{"compound": "ScGa", "space_group": "Cmcm, no. 63", "method": "revTPSS", "unit cell volume (8 atoms) [Å³]": 156.3, "volume per atom [Å³]": 19.54}
{"compound": "CaNa2SiSTe3", "space_group": "Cm, no. 8", "method": "r2SCAN", "unit cell volume [Å³]": 459.6, "number of formula units Z": 2}
{"compound": "PbAu2ZrSe4", "space_group": "Imm2, no. 44", "method": "PBE", "unit cell volume [Å³]": 433.8, "number of formula units Z": 2}
{"compound": "Ca16Zr15WO48", "space_group": "P-1, no. 2", "method": "PBEsol", "unit cell volume [Å³]": 1013, "number of atoms in the cell": 80}
{"compound": "Zr2Si", "space_group": "I4/mcm, no. 140", "method": "PBEsol", "unit cell volume [Å³]": 226.5, "number of atoms in the cell": 12}
{"compound": "MgGaAlSe2Te2", "space_group": "C2, no. 5", "method": "PET-MAD-S 1.6 (machine-learned potential)", "unit cell volume (Z = 2) [Å³]": 406.3}
{"compound": "ZrNbCN", "space_group": "P4/mmm, no. 123", "method": "PBE", "unit cell volume [Å³]": 47.22, "number of atoms in the cell": 4}
{"compound": "Mo4CuGeC2", "space_group": "P-6m2", "method": "MACE-MPA-0 (machine-learned potential)", "unit cell volume (8 atoms) [Å³]": 103.5}